First-principles data

We ran GGA-PBEsol on LuPtSn (space group P-62m) and found that its unit-cell volume (9 atoms) is 183.4 Å³.